Computed values

We ran r²SCAN on orthorhombic Rh-Ir-Pt compound Rh<sub>2</sub>Ir<sub>3</sub>Pt<sub>3</sub> [C222, no. 21] and found that its cell volume (Z = 2) is 231.3 Å³.

We ran r²SCAN on Ba10Ge7O3 [P-6m2] and found that its cell volume V is 617.0 Å³, its number of formula units Z is 1 and its volume per atom is 30.85 Å³.

We ran MACE-MPA-0 (machine-learned potential) on orthorhombic GeHf<sub>2</sub>O<sub>8</sub>Si [Imm2, no. 44] and found that its conventional cell volume is 257.8 Å³, its number of formula units Z is 2 and its volume per atom is 10.74 Å³.

We ran GGA-PBEsol on rhombohedral TiNb<sub>5</sub>C<sub>3</sub> (titanium niobium carbide) [R3, no. 146] and found that its volume of the unit cell (hexagonal axes, 27 atoms) is 367.3 Å³ and its volume per atom is 13.60 Å³.

We ran PET-OMat-S (machine-learned potential) on orthorhombic Ni-Cu-Zn compound Ni<sub>3</sub>Cu<sub>2</sub>Zn<sub>3</sub> [Immm, no. 71] and found that its conventional cell volume (16 atoms) is 192.0 Å³ and its volume per atom is 12.00 Å³.

We ran PET-OMat-S (machine-learned potential) on cubic Mg-Zr-Ni compound MgZrNi<sub>4</sub> [F-43m, no. 216] and found that its unit cell volume (Z = 4) is 320.9 Å³.

We ran optB86b-vdW on hexagonal perovskite Ba<sub>5</sub>O<sub>15</sub>Ta<sub>4</sub> and found that its cell volume V is 343.7 Å³, its number of atoms in the cell is 24 and its volume per atom is 14.32 Å³.

We ran r²SCAN on In2PSb [P21/m] and found that its unit cell volume (8 atoms) is 194.3 Å³.

When monoclinic BeGaN<sub>4</sub>PZn [Pc, no. 7] is calculated with HSE, the unit cell volume (16 atoms) is 152.6 Å³.

We ran HSEsol on La3AsS2 [Immm] and found that its volume of the conventional unit cell is 311.4 Å³ and its number of atoms in the cell is 12.

We ran r2SCAN+rVV10 on triclinic Na<sub>8</sub>Li<sub>2</sub>H(CH<sub>3</sub>)(CN<sub>2</sub>)<sub>4</sub> [P-1, no. 2] and found that its unit-cell volume (Z = 2) is 632.3 Å³.

When cubic perovskite FeO<sub>3</sub>Sr [Pm-3m, no. 221] is calculated with r²SCAN, the volume of the conventional unit cell (Z = 1) is 56.12 Å³.

We ran rev-vdW-DF2 on monoclinic FO<sub>2</sub>RbS [P2<sub>1</sub>/m, no. 11] and found that its unit cell volume is 190.5 Å³, its number of formula units Z is 2 and its volume per atom is 19.05 Å³.

When Cu2GeSSe2 [Cmc21] is calculated with MACE-MPA-0 (machine-learned potential), the volume of the unit cell (Z = 4) is 505.1 Å³.

When gamma-GeTe is calculated with rev-vdW-DF2, the volume of the conventional unit cell is 216.2 Å³, the number of atoms in the cell is 8 and the volume per atom is 27.03 Å³.

When tetragonal AgCuHgS<sub>4</sub>Si [I-4, no. 82] is calculated with HSE, the volume of the conventional unit cell is 335.0 Å³, the number of formula units Z is 2 and the volume per atom is 20.94 Å³.

When monoclinic Ga<sub>4</sub>S<sub>5</sub>Se [Cm, no. 8] is calculated with r2SCAN+D3(BJ), the volume of the unit cell is 411.0 Å³ and the number of formula units Z is 2.

When RbTlCl3 [Fm-3m] is calculated with GGA-PBEsol, the volume of the conventional unit cell (40 atoms) is 1326 Å³ and the volume per atom is 33.16 Å³.

We ran PET-OMAD-S (machine-learned potential) on monoclinic LaGaSe<sub>2</sub> (lanthanum gallium selenide) [P2<sub>1</sub>/m, no. 11] and found that its unit-cell volume (8 atoms) is 192.1 Å³ and its volume per atom is 24.02 Å³.

We ran PW91 on L12 Pt3Fe [Pm-3m] (remark: not the ground state) and found that its unit-cell volume is 60.11 Å³ and its number of formula units Z is 1.

We ran PET-OMAD-S+D3(BJ) (machine-learned potential) on rhombohedral Se<sub>2</sub>Te [R-3m, no. 166] (remark: doubtful: it relaxed to a cell whose proportions differ from the given one's by over 8%) and found that its volume of the unit cell (hexagonal axes) is 222.5 Å³ and its number of formula units Z is 3.

When tetragonal F<sub>7</sub>GaGe [P4<sub>2</sub>/mmc, no. 131] is calculated with r2SCAN+rVV10, the unit cell volume (Z = 2) is 280.1 Å³ and the volume per atom is 15.56 Å³.

We ran GGA-PBE on hexagonal MnS (manganese sulfide) [P6<sub>3</sub>/mmc, no. 194] and found that its unit-cell volume (4 atoms) is 64.51 Å³.

We ran GGA-PBEsol on monoclinic GePb<sub>4</sub>Sn<sub>3</sub> [Cm, no. 8] and found that its cell volume is 581.5 Å³ and its number of formula units Z is 2.

We ran r²SCAN on rhombohedral BaAl<sub>2</sub>TiO<sub>6</sub> (barium aluminum titanium oxide) [R-3, no. 148] and found that its unit cell volume (hexagonal axes, Z = 3) is 404.4 Å³.

When tetragonal MgPb<sub>2</sub>Zn<sub>2</sub>Se<sub>5</sub> (magnesium lead zinc selenide) [I-4m2, no. 119] is calculated with vdW-DF3-opt2, the cell volume V is 583.3 Å³ and the number of atoms in the cell is 20.

We ran LDA on D022 NbAl3 [I4/mmm] and found that its unit-cell volume is 122.5 Å³ and its number of atoms in the cell is 8.

When cubic K<sub>2</sub>CaC<sub>4</sub> (potassium calcium carbide) [Pn-3m, no. 224] is calculated with r²SCAN, the cell volume is 357.6 Å³ and the number of atoms in the cell is 14.

When orthorhombic BaCrOS<sub>2</sub>V [Imma, no. 74] is calculated with r²SCAN, the cell volume V is 437.0 Å³ and the number of atoms in the cell is 24.

When monoclinic Hf<sub>2</sub>Ta<sub>3</sub>Si<sub>4</sub> (hafnium tantalum silicide) [P2<sub>1</sub>/c, no. 14] is calculated with GGA-PBEsol, the unit cell volume is 288.7 Å³, the number of atoms in the cell is 18 and the volume per atom is 16.04 Å³.

When orthorhombic Bi<sub>2</sub>PbHfO<sub>6</sub> (bismuth lead hafnium oxide) [Pmm2, no. 25] is calculated with GGA-PBEsol, the conventional cell volume (10 atoms) is 169.3 Å³ and the volume per atom is 16.93 Å³.

When tetragonal LaVO4 [I41/amd] is calculated with r2SCAN+U, the cell volume V (Z = 4) is 365.0 Å³ and the volume per atom is 15.21 Å³.